DFT-LDA run on Ca3Ga2Sb4 (C2/c, no. 15) finished: cell volume V (36 atoms) = 1003 Å³
r2SCAN meta-GGA run on Ba2LaSbO6 (R-3) finished: unit-cell volume (hexagonal axes, Z = 3) = 484.8 Å³
GGA-PBEsol run on KAgH3 (I4/mmm) finished: unit cell volume (20 atoms) = 254.6 Å³, volume per atom = 12.73 Å³
HSE06 hybrid DFT run on ClCs2F (R-3m, no. 166) finished: cell volume V (hexagonal axes) = 418.2 Å³, number of formula units Z = 3
r²SCAN+U run on F2Zn (I-42d, no. 122) finished: cell volume V = 281.4 Å³, number of atoms in the cell = 12, volume per atom = 23.45 Å³
HSE06 hybrid DFT run on LaRu2Si2N (I4/mmm) finished: unit cell volume = 189.9 Å³, number of atoms in the cell = 12
r2SCAN meta-GGA run on SnSiO4 (P321) finished: conventional cell volume = 233.1 Å³, number of atoms in the cell = 12
GGA-PBEsol run on Ge3PdPt3Si (Pm, no. 6) finished: conventional cell volume = 126.3 Å³, number of atoms in the cell = 8, volume per atom = 15.78 Å³
r²SCAN+rVV10 run on Bi2OTa2 (P-1, no. 2) finished: unit cell volume = 916.8 Å³, number of atoms in the cell = 40
GGA-PBEsol run on Ga9Pb (C2, no. 5) finished: volume of the conventional unit cell (20 atoms) = 388.2 Å³
r²SCAN+U run on Cl4FeNa3O (P21/m, no. 11) finished: cell volume (Z = 2) = 403.4 Å³
r²SCAN+U run on CrF4Mg (C2/c, no. 15) finished: volume of the unit cell = 283.7 Å³, number of atoms in the cell = 24, volume per atom = 11.82 Å³
OFR2 run on In3AsSb2 (P-3m1) finished: unit cell volume (6 atoms) = 154.8 Å³
r²SCAN+D3(BJ)-ATM run on NbO4W (P-6m2, no. 187) finished: cell volume (6 atoms) = 71.47 Å³, volume per atom = 11.91 Å³
r²SCAN+rVV10 run on In2O4Sn (I4/mmm, no. 139) finished: unit cell volume = 416.6 Å³, number of atoms in the cell = 28, volume per atom = 14.88 Å³
r2SCAN meta-GGA run on Al23Ca16O52Sc (I-4, no. 82) finished: cell volume = 2734 Å³, number of atoms in the cell = 184
r²SCAN+rVV10 run on GaLiMgPt (P-3m1, no. 164) finished: volume of the unit cell (8 atoms) = 130.9 Å³
DFT-LDA run on C (R-3m) finished: cell volume V (hexagonal axes, 12 atoms) = 106.4 Å³
GGA-PBE run on ordered YTa0.5Nb0.5O4 (Immm, no. 71) finished: volume of the unit cell (24 atoms) = 324.0 Å³
optB88-vdW run on WTiO4 (Cmmm) finished: unit-cell volume = 131.5 Å³, number of atoms in the cell = 12, volume per atom = 10.96 Å³
r²SCAN+rVV10 run on CuWF8 (Pnma) finished: conventional cell volume (40 atoms) = 524.0 Å³, volume per atom = 13.10 Å³
GGA-PBEsol run on MgTe2Zr (P63/mmc, no. 194) finished: volume of the conventional unit cell (Z = 2) = 197.4 Å³, volume per atom = 24.67 Å³
r²SCAN+rVV10 run on Bi3PdSr3 (C2/m, no. 12) finished: conventional cell volume = 897.1 Å³, number of atoms in the cell = 28, volume per atom = 32.04 Å³
EAM (force field) run on Fe3Ni2 (I4/mmm) finished: unit-cell volume = 114.2 Å³, number of formula units Z = 2